Calculated properties

r²SCAN+U gives CoZrBr₆ (#163) (remark: the magnetic order is undecided) a net moment per formula unit of 0.00 μB.
SOGGA predicts that MnNi₅ (#65) has a net moment per formula unit of 5.92 μB.
r²SCAN gives MnIrO4 (Cmmm) a net moment per formula unit of 2.08 μB.
HSE06 predicts that RaCr₂Bi₂ (#139) has a net moment per formula unit of 0.00 μB.
r²SCAN gives BaTiGeSi₂O₉ (#40) a net moment per formula unit of 0.00 μB.
r²SCAN+rVV10 predicts that Tl₂PaPu₂S₆ (#12) has a net moment per formula unit of 0.00 μB.
r²SCAN+U predicts that FeGeSbO₆ (#163) has a net moment per formula unit of 0.00 μB.
r²SCAN predicts that LaMgAg₄ (#65) has a net moment per formula unit of 0.00 μB.
PBE0 gives AgMoP₂Se₆ (#5) (remark: another spin order may be lower) a net moment per formula unit of 3.0 μB.
r²SCANh predicts that Bi₈ScIn₇O₂₄ (#1) has a net moment per formula unit of 0.00 μB.
r²SCAN gives LaCoSn (#129) a net moment per formula unit of 0.00 μB.
r²SCAN predicts that Zr9Mo4Fe (P63/mmc) (remark: the magnetic order is undecided) has a net moment per formula unit of 1.11 μB.
r²SCAN+U predicts that FePO₄ (#5) has a net moment per formula unit of 0.00 μB.
r²SCAN gives CoCl₂·2H₂O (#12) a net moment per formula unit of 0.00 μB.
r²SCAN gives NaLaMgWO₆ (#7) a net moment per formula unit of 0.00 μB.
PBEsol gives TiCo3 (I4/mmm) a net moment per formula unit of 2.92 μB.